First-principles data

| compound | space group | theory | result |
|---|---|---|---|
| TlFeBr3 | Pnma | r2SCAN+rVV10 | conventional cell volume (Z = 4) 543.6 Å³; volume per atom 27.18 Å³ |
| rubidium germanium chloride | R3c, no. 161 | DFT (r2SCAN) | conventional cell volume (hexagonal axes, 30 atoms) 938.4 Å³ |